First-principles data

At the r2SCAN level, PrRhTe [I4_1md, tetragonal] shows a unit-cell volume of 293.5 Å³, a number of formula units Z of 4 and a volume per atom of 24.46 Å³.

According to PET-MAD-S 1.6 (machine-learned potential), Cu3Si [I4/mmm] has a unit-cell volume of 92.87 Å³, a number of atoms in the cell of 8 and a volume per atom of 11.61 Å³.

At the PBE level, SrSi2 [P-3m1] shows a unit-cell volume of 71.05 Å³ and a number of formula units Z of 1.

At the PBEsol level, C2CuK2O6 [Fdd2, orthorhombic] shows a unit-cell volume of 1238 Å³, a number of atoms in the cell of 88 and a volume per atom of 14.07 Å³.

At the r2SCAN+rVV10 level, La2PdSe3 [Pnma, orthorhombic] shows a unit-cell volume (Z = 4) of 594.5 Å³.

At the PBEsol level, Pt [Fm-3m] shows a unit-cell volume (4 atoms) of 60.03 Å³ and a volume per atom of 15.01 Å³.

At the r2SCAN level, CaMgO2 [P4/n] shows a unit-cell volume (Z = 20) of 960.8 Å³.

According to r2SCAN+rVV10, LiORb [P4/nmm, tetragonal] has a unit-cell volume (Z = 2) of 89.28 Å³.

According to HSE06, BaLaS2F [P4/nmm] has a unit-cell volume of 261.1 Å³, a number of formula units Z of 2 and a volume per atom of 26.11 Å³.

According to r2SCAN+rVV10, RaAl2Te4 [I422] has a unit-cell volume (Z = 2) of 511.8 Å³.

According to r2SCAN+U, CrO4Ta [Pbcn, orthorhombic] has a unit-cell volume of 259.0 Å³ and a number of formula units Z of 4.

According to r2SCAN+rVV10, AgKTe [Cmcm, orthorhombic] has a unit-cell volume (Z = 4) of 400.6 Å³.

At the r2SCAN+rVV10 level, CuCdInSe3 [I-42d] shows a unit-cell volume of 1225 Å³ and a number of atoms in the cell of 48.

According to HSE06, RhV [P2/m, monoclinic] has a unit-cell volume (6 atoms) of 79.20 Å³.

According to PBEsol, C3Ge2Sn5 [P3m1, trigonal] has a unit-cell volume (Z = 1) of 204.0 Å³.

According to BEEF-vdW, Bi2S3 [P21/c] has a unit-cell volume of 558.6 Å³ and a number of atoms in the cell of 20.

At the rev-vdW-DF2 level, GeSe2Sn [Pmn2_1, orthorhombic] shows a unit-cell volume of 202.7 Å³ and a number of formula units Z of 2.

At the PBEsol level, Ni2Sc2SnTe [R3m, rhombohedral] shows a unit-cell volume (hexagonal axes, 18 atoms) of 332.7 Å³ and a volume per atom of 18.48 Å³.

At the PET-OMat-S+D3(BJ) (machine-learned potential) level, SSe3W2 [P3m1, trigonal] shows a unit-cell volume (6 atoms) of 116.1 Å³.

According to r2SCAN+rVV10, C10H14O4 [C2, monoclinic] has a unit-cell volume of 874.7 Å³, a number of formula units Z of 4 and a volume per atom of 7.810 Å³.

At the HSE06 level, O5V3 [P2/c, monoclinic] shows a unit-cell volume (Z = 4) of 327.0 Å³.

At the revPBE level, alpha-Al2O3 shows a unit-cell volume (hexagonal axes, Z = 6) of 267.3 Å³ and a volume per atom of 8.910 Å³.

At the rev-vdW-DF2 level, F2O3Te2 [P-1, triclinic] shows a unit-cell volume (Z = 2) of 198.9 Å³.

According to r2SCAN, α-CNb2 [Pnma, orthorhombic] has a unit-cell volume of 168.8 Å³, a number of formula units Z of 4 and a volume per atom of 14.07 Å³.

At the PBEsol level, GeNb5 [Cmmm, orthorhombic] shows a unit-cell volume of 204.1 Å³, a number of formula units Z of 2 and a volume per atom of 17.01 Å³.

At the PET-OMat-S (machine-learned potential) level, HfN2TiZr2 [Amm2, orthorhombic] shows a unit-cell volume of 181.1 Å³ and a number of atoms in the cell of 12.

At the r2SCAN level, AlYZr2 [Cmcm, orthorhombic] shows a unit-cell volume (16 atoms) of 393.4 Å³ and a volume per atom of 24.59 Å³.

At the PBE level, AlIn4P4Sb [Cm, monoclinic] shows a unit-cell volume of 538.8 Å³ and a number of formula units Z of 2.

According to r2SCAN, Ag9Cu8Ga21O36 [P-3m1, trigonal] has a unit-cell volume of 857.7 Å³ and a number of atoms in the cell of 74.

At the HSE06 level, CaYZn2 [Fm-3m, cubic] shows a unit-cell volume of 382.0 Å³ and a number of atoms in the cell of 16.

According to rVV10, Cl4H2Pb2 [P2_1/c, monoclinic] has a unit-cell volume of 419.0 Å³ and a number of atoms in the cell of 16.

At the MACE-MPA-0 (machine-learned potential) level, BaMnPAs [I4/mmm] shows a unit-cell volume of 349.0 Å³ and a number of atoms in the cell of 16.